{"formula": "strontium tetrafluoroborate", "sg": "C2/m, #12", "xc": "r2SCAN", "stiffness matrix element C46 [GPa]": -4.1}
{"formula": "Fe₄InTi", "sg": "F4̄3m, #216", "xc": "r2SCAN", "stiffness matrix element C11 [GPa]": 212, "stiffness matrix element C12 [GPa]": 79.7, "stiffness matrix element C44 [GPa]": 93.8}
{"formula": "Cl₃CrRb", "sg": "C2/c, #15", "xc": "r2SCAN+U+rVV10", "stiffness matrix element C44 [GPa]": 2.7, "stiffness matrix element C55 [GPa]": 7.1, "stiffness matrix element C66 [GPa]": 11.2, "stiffness matrix element C15 [GPa]": -1.3, "stiffness matrix element C25 [GPa]": 1.2, "stiffness matrix element C35 [GPa]": 6.9}
{"formula": "Fe₂MoP₁₂", "sg": "Pbcn, #60", "xc": "r2SCAN", "stiffness matrix element C11 [GPa]": 353, "stiffness matrix element C12 [GPa]": 64.5, "stiffness matrix element C13 [GPa]": 59.8, "stiffness matrix element C22 [GPa]": 323, "stiffness matrix element C23 [GPa]": 58.4, "stiffness matrix element C33 [GPa]": 351}